When Ba2HfS4(001)/CsCuO(100) is calculated with r2SCAN+rVV10 with HSE06 band edges, the valence-band edge of Ba2HfS4 above that of CsCuO is -1.10 eV and the conduction-band edge of Ba2HfS4 above that of CsCuO is -1.66 eV.